r2SCAN with HSE06 band edges predicts that the magnesium self-interstitial in Ba2Mg3F10 (#12) (in the growth regime where the defect forms most readily) (remark: further charges may be stable) has a formation energy (charge +2, Fermi level at VBM) of -11.59 eV, a formation energy (charge +1, Fermi level at VBM) of -3.26 eV and a formation energy (charge 0, Fermi level at VBM) of 5.43 eV.